Calculated properties

With r2SCAN+rVV10 with HSE06 band edges, we obtain for a N dopant on an O site (N_O) in CdI2-type nickel(IV) oxide a (+/0) donor level above the valence band of 0.70 eV, a donor ionization energy (+/0) of 1.78 eV, an acceptor ionization energy (0/−) of 1.66 eV and a (0/−) acceptor level below the conduction band of 0.83 eV.
With HSE06, we obtain for a H vacancy (V_H) in C6H6NNaO3S (space group P2_1/c, monoclinic) (atomic position 4e: 0.14, 0.08, 0.8) (remark: further charges may be stable) an acceptor ionization energy (0/−) of 2.09 eV and a (0/−) acceptor level below the conduction band of 2.04 eV.
Calculations on In on Cd's site in Cu2CdGeTeS3 (space group Cm) with DD-RSH-CAM yield a (+/0) donor level above the valence band of 1.50 eV and a donor ionization energy (+/0) of 0.01 eV.
With DD-RSH-CAM, we obtain for Cu vacancy in BaCuSeF (space group P4/nmm) an acceptor ionization energy (0/−) of 0.10 eV and a (0/−) acceptor level below the conduction band of 3.32 eV.
With r2SCAN with HSE06 band edges, we obtain for a N dopant on an O site (N_O) in BaS2O7 (barium disulfate) (space group P-1, triclinic) (lattice site 2i, frac. coords [0.17, 0.52, 0.83]) a (+/0) donor level above the valence band of 0.43 eV, a donor ionization energy (+/0) of 6.59 eV, an acceptor ionization energy (0/−) of 2.51 eV and a (0/−) acceptor level below the conduction band of 4.51 eV.
Calculations on B vacancy in KB21H18 (space group C2) (site 4c at 0.24 0.19 0.37) with HSE06 yield a (+/0) donor level above the valence band of 1.06 eV, a donor ionization energy (+/0) of 4.36 eV, an acceptor ionization energy (0/−) of 2.70 eV and a (0/−) acceptor level below the conduction band of 2.72 eV.
With r2SCAN with HSE06 band edges, we obtain for a Ni dopant on a Ta site (Ni_Ta) in Ba3CdTa2O9 (barium cadmium tantalate) (space group P-3m1, trigonal) a (2−/3−) triple acceptor level above the valence band of 2.62 eV and a (2−/3−) triple acceptor level below the conduction band of 2.48 eV.
Calculations on Eu on Cd's site in chalcopyrite CdSiAs2 (space group I-42d) with r2SCAN with HSE06 band edges yield a (+/0) donor level above the valence band of 0.36 eV and a donor ionization energy (+/0) of 1.07 eV.
With HSE06, we obtain for Sb vacancy in CuPdSbS3 (space group P212121) (remark: further charges may be stable) a (+/−) transition level above the valence band of 0.40 eV, a (+/−) transition level below the conduction band of 0.95 eV, a (−/3−) transition level above the valence band of 1.02 eV and a (−/3−) transition level below the conduction band of 0.33 eV.
With r2SCAN+rVV10 with HSE06 band edges, we obtain for interstitial H in CuAu-ordered Ga2SbAs (space group P-4m2) a (+/−) transition level above the valence band of 0.47 eV and a (+/−) transition level below the conduction band of 0.20 eV.
With r2SCAN with HSE06 band edges, we obtain for an Al dopant on a Ga site (Al_Ga) in Rh2O3(II)-type gallia a (+/0) donor level above the valence band of 1.01 eV and a donor ionization energy (+/0) of 3.29 eV.
Calculations on a C dopant on an O site (C_O) in La1 O1 S1 (space group Cmce, orthorhombic) with HSE06 (remark: further charges may be stable) yield an acceptor ionization energy (0/−) of 0.81 eV, a (0/−) acceptor level below the conduction band of 1.69 eV, a (−/2−) double acceptor level above the valence band of 1.43 eV and a (−/2−) double acceptor level below the conduction band of 1.07 eV.